Q: What does r2SCAN give for monoclinic Sr3Ni2Ge4 in C2/m, monoclinic?
A: The unscreened plasma energy of free electrons is 3.63 eV, the least unscreened plasma energy over polarisations is 0.97 eV, the lowest plasmon is 12.96 eV, the plasmonic quality −ε1/ε2 at 633 nm is 0.03 and the sunlight absorbed by an opaque piece is 51 %.

Q: What does HSE06 give for monoclinic Li4FeRhO6 in C2, monoclinic?
A: The calculated band gap is 0.69 eV.

Q: What does r2SCAN give for orthorhombic TiAsSe in Immm, orthorhombic?
A: The volume is 18.0 Å³/atom.

Q: What does r2SCAN give for tetragonal Cu2ZnHfS4 in I-42m, tetragonal?
A: The bulk over shear modulus is 3.77, the longitudinal sound speed is 4.55 km/s, the transverse sound speed is 2.01 km/s, the mean sound speed is 2.27 km/s, the Debye temperature is 251 K and the minimum lattice thermal conductivity is 0.65 W/(m K).